Calculated properties

Q: What does Boltzmann equation in r2SCAN give for chalcopyrite CuBSe2 in I-42d?
A: The proportion of κ_L due to wave-like phonon tunnelling at room temperature (Boltzmann equation, r2SCAN) is 3.00 %, the ratio of maximum to minimum directional lattice thermal conductivity at room temperature from the Boltzmann transport equation with the r2SCAN functional is 1.15, the minimum principal component of κ_ph(300 K) from the BTE at the r²SCAN level is 6.92 W/m-K, the mean relative phonon linewidth at room temperature (BTE, r2SCAN) is 1.40 % and the orientationally averaged κ_lat at room temperature from r2SCAN is 7.27 W/m-K.

Task: estimate the Boltzmann equation in r2SCAN+rVV10 result for tetragonal CuZn2GaTe4 in I-42m.
Answer: proportion of κ_L due to wave-like phonon tunnelling at room temperature (Boltzmann equation, r2SCAN) 1.07 %, ratio of maximum to minimum directional lattice thermal conductivity at room temperature from the Boltzmann transport equation with the r2SCAN functional 1.01, minimum principal component of κ_ph(300 K) from the BTE at the r²SCAN level 12.98 W/m-K, mean relative phonon linewidth at room temperature (BTE, r2SCAN) 1.00 % and BTE-calculated mean phonon thermal conductivity κ_ph at room temperature using the r²SCAN functional 13.06 W/m-K

Q: What does Boltzmann equation in r2SCAN+rVV10 give for 3R-WS2 in R3m?
A: The proportion of κ_L due to wave-like phonon tunnelling at room temperature (Boltzmann equation, r2SCAN) is 0.00 %, the ratio of maximum to minimum directional lattice thermal conductivity at room temperature from the Boltzmann transport equation with the r2SCAN functional is 73.64, the minimum principal component of κ_ph(300 K) from the BTE at the r²SCAN level is 2.68 W/m-K, the mean relative phonon linewidth at room temperature (BTE, r2SCAN) is 0.10 % and the r²SCAN+rVV10 κ_l,avg at room temperature is 132.7 W/m-K.
In experiments on WS2 (P63/mmc), the thermal conductivity is 53 W/(m K) (bilayer).

Task: estimate the Boltzmann equation in r2SCAN result for defect chalcopyrite zinc aluminum selenide.
Answer: proportion of κ_L due to wave-like phonon tunnelling at room temperature (Boltzmann equation, r2SCAN) 1.00 %, ratio of maximum to minimum directional lattice thermal conductivity at room temperature from the Boltzmann transport equation with the r2SCAN functional 1.22, minimum principal component of κ_ph(300 K) from the BTE at the r²SCAN level 8.73 W/m-K, mean relative phonon linewidth at room temperature (BTE, r2SCAN) 0.70 %, BTE-calculated mean phonon thermal conductivity κ_ph at room temperature using the r²SCAN functional 9.38 W/m-K and r2SCAN orientationally averaged lattice thermal conductivity κ_lat for 20 nm grains at room temperature 2.09 W/m-K

Task: estimate the Boltzmann equation in r2SCAN+rVV10 result for monoclinic Tl2ThTe3 in C2/m.
Answer: proportion of κ_L due to wave-like phonon tunnelling at room temperature (Boltzmann equation, r2SCAN) 14.00 %, ratio of maximum to minimum directional lattice thermal conductivity at room temperature from the Boltzmann transport equation with the r2SCAN functional 1.37, minimum principal component of κ_ph(300 K) from the BTE at the r²SCAN level 0.64 W/m-K, mean relative phonon linewidth at room temperature (BTE, r2SCAN) 4.00 % and r²SCAN+rVV10 κ_l,avg at room temperature 0.70 W/m-K